DFT results

copper indium diselenide [I-42m]; PBEsol; cell volume (16 atoms): 406.1 Å³
LiMn2As2 [Immm]; r²SCAN; conventional cell volume (Z = 2): 213.4 Å³
Ba2SrPbO5 [P-42m]; MS1; cell volume V: 184.7 Å³; number of atoms in the cell: 9; volume per atom: 20.52 Å³
Fe3Au5 [Cmmm]; PET-OMat-S (machine-learned potential); unit cell volume: 256.3 Å³; number of atoms in the cell: 16
ScAg2Al [Fm-3m]; PBEsol; volume of the unit cell: 275.8 Å³; number of formula units Z: 4
Ta2NiRhBe2 [Cmcm]; r²SCAN; cell volume V (24 atoms): 302.9 Å³; volume per atom: 12.62 Å³
In3GaN3As [Amm2]; GFN1-xTB (tight binding); volume of the conventional unit cell: 289.7 Å³; number of formula units Z: 2
CeC3O6H3 [R3m]; PBEsol; unit cell volume (hexagonal axes): 397.8 Å³; number of formula units Z: 3
K4Li3As7Te7O42 [P312]; r2SCAN+rVV10; unit-cell volume (63 atoms): 812.1 Å³; volume per atom: 12.89 Å³
AgPdZr2F11 [C2/m]; r²SCAN; unit cell volume (Z = 2): 465.3 Å³
La4CoAu2 [C2/m]; r²SCAN; unit cell volume (Z = 2): 404.3 Å³
magnesium titanate [R32]; r²SCAN; unit-cell volume (hexagonal axes): 321.3 Å³; number of atoms in the cell: 30; volume per atom: 10.71 Å³
Pb5C4Ge [R3m]; r2SCAN+rVV10; volume of the conventional unit cell (hexagonal axes, Z = 3): 622.2 Å³; volume per atom: 20.74 Å³
barium chloroiodide [Pnma]; r2SCAN+D3; cell volume: 414.2 Å³; number of atoms in the cell: 12
Li2SrPbBi2 [P-3m1]; SevenNet-l3i5 (machine-learned potential); volume of the conventional unit cell: 170.7 Å³; number of formula units Z: 1
V5Al2C3 [R-3m]; r²SCAN; unit-cell volume (hexagonal axes, 30 atoms): 337.5 Å³
manganese arsenide [P63/mmc]; PBEsol; unit cell volume: 59.21 Å³; number of formula units Z: 2
LaNiSnN [P4/nmm]; r²SCAN; unit cell volume: 145.5 Å³; number of atoms in the cell: 8
cubic sodium tetraselenophosphate; HSEsol; cell volume: 379.8 Å³; number of formula units Z: 2
VPd3 [Fmmm]; r²SCAN; volume of the unit cell: 231.4 Å³; number of formula units Z: 4; volume per atom: 14.46 Å³
VNb2Mo4 [R3m]; PET-OMAD-S (machine-learned potential); unit cell volume (hexagonal axes, Z = 3): 336.7 Å³
Sr2SnTe3 [P-3m1]; MACE-MPA-0 (machine-learned potential); unit cell volume: 219.2 Å³; number of atoms in the cell: 6
BaAl5 [P6/mmm]; r2SCAN+rVV10; unit cell volume: 129.6 Å³; number of atoms in the cell: 6
SrPtSb-type BaPtAs; r²SCAN; unit cell volume (3 atoms): 78.18 Å³